Calculated properties

NaAg2CeCl6 (#14)
functional: r²SCAN+U
4d orbital population per Ag atom (occupied states): 9.9
band center ε_4d − E_VBM of occupied Ag states: -2.38 eV
5d orbital population per Ce atom (occupied states): 1.5
4f orbital population per Ce atom (occupied states): 1.2
band center ε_4f − E_VBM of occupied Ce states: -0.19 eV
3p orbital population per Cl atom (occupied states): 5.5

MnCo5Tl6 (#65), biaxial ε_∥ = +1%, (001) plane
functional: DFT (r2SCAN)
magnetic moment: 0.94 μB per atom